First-principles data

crystal  symmetry  system  functional  remark  result
hexagonal WPt₅  P6̄2m  at 4.5 GPa  OFR2  -  density of states within about 0.2 eV of the Fermi level 1.059 states/eV per atom
Y2Os3Si  P63/mmc  -  r2SCAN  the magnetic order is undecided  largest atomic moment 0.54 μB; magnetisation 0.18 T; size of the spin polarisation at Fermi level 22 %; lead of parallel spins over the best other order 1 meV per magnetic atom
orthorhombic TiGaGe  Cmcm  -  r2SCAN  -  bulk modulus 116 GPa
orthorhombic TeO₃  Pnna  p-type conduction  r²SCAN+SOC  -  highest power factor over relaxation time (300 K) 9.8 ×10¹⁰ W/(m K² s); highest power factor over relaxation time (600 K) 22 ×10¹⁰ W/(m K² s); highest power factor over relaxation time (900 K) 26 ×10¹⁰ W/(m K² s)